1. Bi2MnTe3I2 (space group R-3m): r2SCAN+rVV10 unit cell volume (hexagonal axes, 24 atoms) 842.4 Å³, volume per atom 35.10 Å³
2. PrNi2Sb2 (space group P4/nmm): r2SCAN meta-GGA unit cell volume 199.4 Å³, number of formula units Z 2, volume per atom 19.94 Å³
3. In4 S2 Se3 (space group C2/m): r2SCAN+rVV10 unit-cell volume 1007 Å³, number of formula units Z 4
4. Co1 Ge1 Ni2 (space group I4/mmm): r2SCAN meta-GGA unit cell volume 90.24 Å³, number of atoms in the cell 8, volume per atom 11.28 Å³
5. alpha-quartz silica: r2SCAN+U unit cell volume 113.6 Å³, number of atoms in the cell 9
6. TiRuV2N4 (space group P3m1): DFT (PBEsol) unit cell volume 83.06 Å³, number of formula units Z 1
7. La2 Pt5 Si1 (space group Imm2): r2SCAN meta-GGA conventional cell volume (16 atoms) 341.8 Å³
8. Al4 As1 P1 Sb2 (space group Pmm2): PET-OMat-S (machine-learned potential) cell volume 207.6 Å³, number of atoms in the cell 8, volume per atom 25.94 Å³
9. In1 P1 S2 Se2 (space group C2): DFT (PBEsol) volume of the conventional unit cell 307.2 Å³, number of formula units Z 2
10. Lu5 Pd4 Y1 (space group P4/mmm): r2SCAN meta-GGA cell volume (Z = 1) 223.6 Å³, volume per atom 22.36 Å³
11. orthorhombic chromium monoboride: MS-PBEl unit-cell volume (8 atoms) 65.91 Å³, volume per atom 8.238 Å³
12. Al1 Fe1 Tl1 (space group I4mm): DFT-LDA (remark: doubtful) cell volume V (6 atoms) 91.47 Å³, volume per atom 15.24 Å³